DFT results

r2SCAN run on BaSrZn4AlSn3 [I212121] finished: excess enthalpy over a mechanical mixture of P-4m2 Ba2Zn4AlSn3 and P-4m2 Sr2Zn4AlSn3 = 3.650 meV per atom